N12 predicts that Zr3SnN (zirconium tin nitride) (Cmcm, No. 63) has an E_f of -1.10 eV per atom.
r2SCAN gives Hf2PTe (P63/mmc) a plasma energy of 4.15 eV, a vF,rms of 6.40 ×10⁵ m/s, a bulk resistivity × electron mean free path of 18.7 ×10⁻¹⁶ Ω m², a smallest principal plasma frequency of 2.85 eV, a maximum plasma frequency of 4.66 eV and a resistivity × MFP along the best axis of 15.0 ×10⁻¹⁶ Ω m².
r2SCAN gives Y2IrZnC (P4/mmm) a 4d orbital population per Y atom (occupied states) of 2.2, a normalized first moment of the occupied Y 4d projected density of states about EF of -2.68 eV, a 5d orbital population per Ir atom (occupied states) of 7.5, a normalized first moment of the occupied Ir 5d projected density of states about EF of -3.52 eV, a 3d orbital population per Zn atom (occupied states) of 10 and a normalized first moment of the occupied Zn 3d projected density of states about EF of -7.48 eV.
PET-MAD-S 1.6 (machine-learned potential) predicts that Mg3Zn3S4Se2 (P3m1) (remark: without LO-TO splitting) has a highest Γ-point phonon frequency of 407 1/cm.
HSE06 gives Ca on Zr's site next to Ca on Zr's site in monoclinic ZrO2 (P21/c) (remark: the host may rearrange around Ca_Zr–Ca_Zr(+1); a lower state of Ca_Zr–Ca_Zr(+1) may be missing; the host may rearrange around Ca_Zr–Ca_Zr(0)) a donor level (+/0) above Ev of 0.51 eV and a donor level (+/0) below Ec of 4.69 eV.
r2SCAN+rVV10 predicts that C10H14O3S2 (P21, No. 4) has a 2p orbital population per C atom (occupied states) of 2.9, a centroid of the occupied C 2p PDOS (E_VBM = 0) of -5.30 eV, a 1s orbital population per H atom (occupied states) of 0.6, a centroid of the occupied H 1s PDOS (E_VBM = 0) of -5.83 eV, a 2p orbital population per O atom (occupied states) of 4.8 and a centroid of the occupied O 2p PDOS (E_VBM = 0) of -3.66 eV.
HSE06 gives Na3As (sodium arsenide) (P63cm, No. 185) a theoretical minimum direct band gap of 0.72 eV and a theoretical fundamental gap including spin–orbit effects of 0.65 eV.
r2SCAN with spin–orbit coupling predicts that holes in Sr6SeS5 (C2/m) has a peak thermoelectric power factor per relaxation time at 300 K for a thermopower magnitude of 100 μV/K or more of 7.3 ×10¹⁰ W/(m K² s).
r2SCAN predicts that Sc4CP (C2/c, No. 15) has an E_f of -0.80 eV per atom.
r2SCAN gives the (0001) surface of Y2AuAl6Si4 (R-3m) (ending in Al over Si) a specific surface energy of 0.95 J m⁻².
r2SCAN gives the Y-Rh-Zn compound YRhZn (Pnma, No. 62) a ΔSC of 0.036 meV, a London magnetic penetration depth of 59 nm, a SC coherence length (ξ) of 1900 nm, a renormalized Sommerfeld coefficient γ0(1 + λep) of 5.0 mJ/(K² mol of formula units), a spin-summed Fermi-level DOS of 0.50 per eV per atom and an ωp of 3.9 eV.
HSE06 with r2SCAN's spin-orbit shift predicts that phosphorene on MoS2 has a theoretical Eg(bottom layer) of 2.07 eV and a theoretical Eg(top layer) of 1.55 eV.